[hybrid DFT (HSE06)] LaHICl (P63mc): calculated band gap = 4.52 eV
[DFT-PBEsol] In₄PAsSb₂ (Pmm2), +0.5% biaxial strain parallel to (001): calculated band gap = 0.00 eV
[WC] Y₆AsPSb₄ (Cmmm): calculated band gap = 0.00 eV
[hybrid DFT (HSE06)] Ca9Ge3N2 (P-3m1): calculated band gap = 0.00 eV
[HSE03] V2Al3Zn3 (C222): calculated band gap = 0.00 eV
[hybrid DFT (HSE06)] K2BeS2 (Ibam): calculated band gap = 4.31 eV
[r2SCAN+rVV10] Ba₅Cd₂Sb₅F (Cmcm): calculated band gap = 0.00 eV
[HISS+SOC] Sr₂CaPbTe₄ (P2/m): calculated band gap = 2.34 eV
[hybrid DFT (HSE06)] Li₃YSc₂S₃Te₃ (P31m), +1.6% (101̄0) biaxial strain, out-of-plane dimension fixed: calculated band gap = 2.01 eV
[GW (G₀W₀@r2SCAN)] rocksaline MgWN₂: calculated band gap = 1.60 eV
[r2SCAN+rVV10] Rb₂Mg₃I₈ (C2/m): calculated band gap = 3.80 eV
[hybrid DFT (HSE06)] HgZn3S4 (Pmn21): calculated band gap = 2.46 eV
[DFT (r2SCAN)] ZnTiN2 (P3m1): calculated band gap = 1.35 eV
[hybrid DFT (HSE06)] Cu₂MgSiSe₂S₂ (Pmn2₁), random-alloy phase: calculated band gap = 2.55 eV
[hybrid DFT (HSE06)] NaCdVO₄ (Cmcm): calculated band gap = 4.36 eV
[vdW-DF-cx] Pb3HgTe4 (P4/mmm): calculated band gap = 0.00 eV